LaScS2 [R-3m] was studied in PBEsol, where its ΔE_f equals -2.11 eV per atom. Within r2SCAN+rVV10, TeSeF [P-1] (remark: may be too low, without LO-TO splitting) is found to have a maximum phonon wavenumber of 347 1/cm. Within r2SCAN, Y3Pd4Zn2 [C2/m] is found to have a worst-axis ρ_0λ of 22.7 ×10⁻¹⁶ Ω m². Ti5In2C3 [R-3m] was studied in r2SCAN, where its ΔE_f equals -0.85 eV per atom.